DFT results

C16H20CuN4O6 [P-1] by r2SCAN+rVV10 → VBM offset between the two spin channels 0.14 eV, absolute difference between majority- and minority-spin CBM energies 1.13 eV
K4CePu3S8 [R-3m] by r2SCAN+rVV10 → VBM offset between the two spin channels 2.19 eV, absolute difference between majority- and minority-spin CBM energies 0.84 eV